Crystal; Symmetry; Method; Cell volume V (Z = 1) [Å³]
IrMgSrO6; P312; MACE-MPA-0 (machine-learned potential); 130.5